r²SCAN+rVV10 run on monoclinic BaSrGeSe4 in P2_1/m, no. 11 (remark: has imaginary modes) finished: most imaginary phonon frequency = -31 cm-1, highest phonon frequency = 313 cm-1, highest longitudinal phonon frequency at gamma = 313 cm-1
r²SCAN+rVV10 run on HgSnSe in R3m (remark: has imaginary modes) finished: most imaginary phonon frequency = -20 cm-1, highest phonon frequency = 235 cm-1, highest longitudinal phonon frequency at gamma = 235 cm-1
r²SCAN+U run on triclinic Ca2CrF8 in P-1, no. 2 (remark: has imaginary modes) finished: most imaginary phonon frequency = -32 cm-1, highest phonon frequency = 759 cm-1, highest longitudinal phonon frequency at gamma = 759 cm-1
r2SCAN meta-GGA run on trigonal Sr3MgSb2O9 in P-3m1, no. 164 (remark: has imaginary modes) finished: most imaginary phonon frequency = -137 cm-1, highest phonon frequency = 814 cm-1
r2SCAN meta-GGA run on hexagonal BaNdZn3GaO7 in P6_3mc, no. 186 (remark: has imaginary modes) finished: most imaginary phonon frequency = -95 cm-1, highest phonon frequency = 694 cm-1
r²SCAN+rVV10 run on tetragonal LiY(BH4)4 in P-42m, no. 111 (remark: has imaginary modes) finished: most imaginary phonon frequency = -124 cm-1, highest phonon frequency = 2590 cm-1
r²SCAN+U run on BaMgCoF6 in C2/c (remark: has imaginary modes) finished: most imaginary phonon frequency = -21 cm-1, highest phonon frequency = 526 cm-1
r²SCAN+U+rVV10 run on Cs3WCl7 in P4/mbm (remark: has imaginary modes) finished: most imaginary phonon frequency = -22 cm-1, highest phonon frequency = 352 cm-1
r2SCAN meta-GGA run on orthorhombic Sr2ZnO3 in Immm, no. 71 (remark: has imaginary modes) finished: most imaginary phonon frequency = -69 cm-1, highest phonon frequency = 603 cm-1, highest longitudinal phonon frequency at gamma = 593 cm-1